DFT results

| compound | space group | method | NN W–O separation [Å] | NN Np–O separation [Å] | NN Tl–O separation [Å] |
|---|---|---|---|---|---|
| TlNpWO6 | C2/m | r2SCAN meta-GGA | 1.89 | 1.96 | 2.74 |